Computed values

Within r²SCAN+rVV10, Br$_{4}$CdHg in No. 115 is found to have a Hg 5d electron count per atom (filled states) of 10, an occupied Hg 5d band center relative to the valence band maximum of -5.59 eV, a Cd 4d electron count per atom (filled states) of 10, an occupied Cd 4d band center relative to the valence band maximum of -7.31 eV, a Br 4p electron count per atom (filled states) of 5.6 and an occupied Br 4p band center relative to the valence band maximum of -1.53 eV.

Within HSE06+D3, NiSe$_{5}$Zr in No. 31 is found to have a V/N of 20.9 Å3/atom.

Within r2SCAN, O$_{5}$Sb$_{2}$ in No. 15 (600 K) is found to have an intragrain lattice thermal conductivity along a for a grain size of 100 nm of 4.5 W m-1 K-1, a κ$_{L}$ ∥ b (within one 100 nm grain) of 5.6 W m-1 K-1 and an intragrain lattice thermal conductivity along c for a grain size of 100 nm of 6.6 W m-1 K-1.

Within r²SCAN+rVV10, AuBiCaSe$_{3}$ in No. 11 is found to have a V/N of 24.4 Å3/atom.

Within r²SCAN+rVV10, La$_{5}$PTe$_{5}$ in No. 12 is found to have a ħω_p of 2.82 eV, an RMS Fermi velocity of 5.18 ×10⁵ m/s, a ρλ of 33.2 ×10⁻¹⁶ Ω m², a lowest plasma frequency ω$_{p}$ of 2.45 eV, a largest principal plasma frequency of 3.20 eV and a resistivity–mean free path product along the best axis of 27.1 ×10⁻¹⁶ Ω m².

Within r²SCAN+SOC, holes in H$_{3}$MgNi$_{2}$ in No. 64 (remark: The undoped crystal's own electrons and holes change the coefficient by 10 μV/K or more up to 10²⁰ per cm³ at 300 K, up to 10²¹ at 600 K and up to 10²¹ at 900 K, and the second set's often at heavier doping and lower temperature too. Those values hang on the overlap, and on giving electrons and holes the same relaxation time. r2SCAN can close a real gap) is found to have a Seebeck coefficient at 900 K and a carrier concentration of 1e+18 cm⁻³ of 2 uV/K, a Seebeck coefficient at 900 K and a carrier concentration of 1e+19 cm⁻³ of 2 uV/K, a Seebeck coefficient at 900 K and a carrier concentration of 1e+20 cm⁻³ of 2 uV/K and a Seebeck coefficient at 900 K and a carrier concentration of 1e+21 cm⁻³ of 0 uV/K.

The (001) surface plane of Fe$_{4}$Mn$_{3}$ in No. 139 (film thickness 9.8 Å) was studied in r2SCAN, where its average nearest-neighbor distance equals 2.490 angstrom, its slab thickness between the outermost nuclei equals 9.087 angstrom and its closest atom–atom distance equals 2.442 angstrom.

spinel MgSc2Se4 in Fd-3m (at 600 K) was studied in r2SCAN, where its lattice thermal conductivity (k$_{L}$) equals 3.3 W m-1 K-1, its k$_{L}$ (no isotope scattering) equals 3.4 W m-1 K-1, its lattice thermal conductivity including grain-boundary scattering (100 nm grains) equals 2.2 W m-1 K-1, its lattice thermal diffusivity equals 2.1 mm²/s, its isochoric heat capacity Cv equals 1.63 MJ/(m³ K) and its heat-capacity-weighted anharmonic linewidth (% of frequency) equals 3.1.

S vacancy in Ag2MgSiS4 in I-4 was studied in r²SCAN with HSE06 band edges, where its 300 K emission peak width (FWHM) for capture of a CBM electron by the +2 charge state equals 0.48 eV.

Within r²SCAN+rVV10, BiSbSr$_{4}$Te in No. 24 is found to have a bulk modulus K of 35 GPa.

Within r²SCAN+SOC, FeOCl-type BrNZr is found to have a r2SCAN-calculated gap including spin-orbit effects of 2.22 eV.

Br$_{4}$Cl$_{2}$HfTl$_{2}$ in No. 12 was studied in r²SCAN+rVV10, where its electric field gradient V$_{zz}$ at Br equals 9.39 ×10²¹ V/m², its η$_{Q}$(Br) equals 0.51, its Br quadrupolar coupling constant C$_{Q}$ (absolute value) equals 70.1 MHz, its position of the highest-frequency peak in the bromine NQR spectrum equals 36.5 MHz, its electric field gradient V$_{zz}$ at Cl equals 3.95 ×10²¹ V/m² and its η$_{Q}$(Cl) equals 0.04.

Within r2SCAN, MgSe$_{3}$Zn$_{2}$ in No. 36 (lattice fixed to that of MgZn$_{2}$S$_{3}$) is found to have a static dielectric constant of 7.3.

Within r2SCAN, CaPd3 in I4/mmm is found to have an imaginary part of the interband dielectric function at 3 eV of 12 and an imaginary part of the interband dielectric function at 5 eV of 6.2.

Ag$_{6}$Au$_{12}$Cu in No. 148 was studied in r2SCAN, where its ħω_p equals 7.30 eV, its RMS Fermi velocity equals 11.5 ×10⁵ m/s, its ρλ equals 11.1 ×10⁻¹⁶ Ω m², its lowest plasma frequency ω$_{p}$ equals 6.94 eV, its largest principal plasma frequency equals 7.48 eV and its resistivity–mean free path product along the best axis equals 10.7 ×10⁻¹⁶ Ω m².

Within r²SCAN+U, AlMoO(PO4)2 in P4/ncc (at 300 K) is found to have a lattice thermal conductivity κ$_{L}$ in the a direction of 1.6 W m-1 K-1, a lattice thermal conductivity along [010] of 1.6 W m-1 K-1 and a lattice thermal conductivity along the c axis of 1.7 W m-1 K-1.

Ca$_{2}$NaNb$_{4}$O$_{13}$Rb in No. 123 was studied in r2SCAN, where its mean atoms-in-molecules (AIM) basin volume for Rb equals 28.3 Å³, its mean atoms-in-molecules (AIM) basin volume for Na equals 8.9 Å³, its mean atoms-in-molecules (AIM) basin volume for Ca equals 12.4 Å³, its mean atoms-in-molecules (AIM) basin volume for Nb equals 9.0 Å³ and its mean atoms-in-molecules (AIM) basin volume for O equals 14.9 Å³.

Cu3Au-type MgPt$_{3}$ was studied in r2SCAN, where its DOS at the Fermi level (SOC included) equals 0.98 per eV per atom and its cohesive energy with SOC equals 4.88 eV/atom.

Within r2SCAN, Ba$_{2}$Hf$_{3}$O$_{8}$ in No. 12 (600 K) is found to have a force from third-order IFCs as % of that from second-order IFCs at classical thermal displacements of 21, a percentage share of four-phonon interactions in the scattering of heat-conducting phonons of 8 and a percentage contribution of tunneling to thermal conductivity of 15.

SrLaMgNbO6 in I-4 was studied in r2SCAN, where its average ion-clamped dielectric constant equals 4.40.

B$_{4}$Ir$_{3}$Rh$_{2}$Y$_{2}$ in No. 69 was studied in r2SCAN, where its real part of the dielectric constant at a wavelength of 633 nm equals 3.7 and its ε″(633 nm) equals 24.

Within r²SCAN+SOC, F$_{7}$PaRb$_{2}$ in No. 15 is found to have a spin splitting ΔE$_{VB}$ of 0.00 meV, a spin-splitting parameter α of the valence band of 0.00 eV Å, an energy separation of the spin-split conduction bands of 0.00 meV and a spin-splitting parameter α of the conduction band of 0.00 eV Å.

Within r²SCAN+rVV10, spinel CdIn2O4 in Fd-3m is found to have a bulk modulus K of 152 GPa.

The (100) surface of SrPtAuAl5 in Imm2 (ending in SrPtAuAl5 over SrPtAuAl5) was studied in r2SCAN, where its tensile surface stress τ averaged over in-plane directions equals 1.6 N/m.

CuMn$_{2}$O$_{5}$ in No. 15 was studied in r²SCAN+U, where its ΔE$_{hull}$ equals 82 meV/atom and its ρ equals 5.44 g cm⁻³.

Within r²SCAN+rVV10, Ag$_{2}$Br$_{6}$Cu in No. 14 is found to have a net magnetization of 0.00 μ_B/atom.

Br$_{6}$Li$_{2}$RbSb in No. 148 (biaxially strained by -0.8% in the (0001) plane) was studied in HSE06, where its computed minimum direct band gap equals 3.768 eV, its energy relative to the unstrained structure equals 0.457 meV/atom and its ⟨σ$_{∥}$⟩ (tension positive) equals -0.267 GPa.

Within PET-OMat-S (machine-learned potential), Au$_{2}$NiRu in No. 99 is found to have a polycrystalline shear modulus in the Voigt-Reuss-Hill approximation of 45.46 GPa, a VRH Young's modulus of 125.1 GPa, an elastic stiffness constant C$_{11}$ of 270.6 GPa, an elastic stiffness constant C$_{12}$ of 122.0 GPa, an elastic stiffness constant C$_{13}$ of 139.0 GPa and an elastic stiffness constant C$_{33}$ of 190.3 GPa.

cubic TiNiSn(110) with a tetragonal TiAl(110) overlayer was studied in r²SCAN+rVV10, where its minimum atom–atom distance between film and substrate equals 2.42 angstrom and its potential step due to the interface dipole equals -0.130 eV.

Within r²SCAN+rVV10, PaSe$_{6}$Tl$_{2}$Y$_{2}$ in No. 12 is found to have a ΔE$_{hull}$ of 24 meV/atom, a cohesive energy of 4.91 eV/atom, a ρ of 6.25 g cm⁻³ and a spin-orbit-corrected formation energy per atom of -1.562 eV/atom.

Within AM05, MgCd2HgTe4 in Pm is found to have a computed largest gap near E$_{F}$ of 0.658 eV and a computed energy gap between occupied and unoccupied states of 0.658 eV.

HoO$_{4}$Rb$_{2}$Tb in No. 10 was studied in r2SCAN (remark: 4f levels left out), where its ΔE$_{hull}$ equals 1 meV/atom and its ρ equals 6.80 g cm⁻³.